| formula | symmetry | theory | result |
|---|---|---|---|
| MnGa3O6 | P-1 | r2SCAN+U | cell volume V (Z = 2) 214.2 Å³ |
| NaLiHgF6 | P312 | PBEsol | cell volume V (Z = 1) 121.9 Å³; volume per atom 13.55 Å³ |
| gaspéite (nickel carbonate) | - | HSE06 | cell volume V (hexagonal axes) 271.2 Å³; number of atoms in the cell 30 |
| reidite (zirconium silicate) | - | PBE0 | cell volume V 234.5 Å³; number of atoms in the cell 24; volume per atom 9.770 Å³ |
| Pb5Se4Te | P63/mmc | GFN1-xTB (tight binding) | cell volume V 672.5 Å³; number of formula units Z 2 |
| FeCoB2 | Pmc21 | PBE | cell volume V (8 atoms) 62.76 Å³ |
| AuP3O8 | C2/m | PBEsol | cell volume V (Z = 2) 312.3 Å³ |
| LaPb2TaO6 | I4/m | r2SCAN | cell volume V 307.9 Å³; number of atoms in the cell 20 |